Simulation summary

We ran DFT-PBEsol on AsBe<sub>2</sub>PSr in I4mm and found that its min. optical phonon freq. at Γ (imag. as negative) is 98.73 cm^-1, its coefficient of linear expansion at room temperature averaged over the three principal axes is 13.86 10⁻⁶/K, its linear thermal expansivity normal to the c-axis at room temperature is 13.36 10⁻⁶/K, its linear thermal expansion coefficient parallel to the c axis at room temperature is 14.84 10⁻⁶/K, its mode-averaged Grüneisen parameter at room temperature is 1.427 and its constant-pressure heat capacity at room temperature is 107.80 J/(mol K).